Ga<sub>2</sub>In<sub>2</sub>Mg<sub>7</sub> in C2/m by r2SCAN => unit-cell volume (Z = 2) 479.6 Å³
CaY2Rh9 in R-3m by r2SCAN => unit-cell volume (hexagonal axes) 617.4 Å³, number of atoms in the cell 36